B4 Mo3 Pt1 [Pmmm, no. 47] by PBEsol+DMFT → electronic specific-heat coefficient γ 10.624 mJ/(mol K²)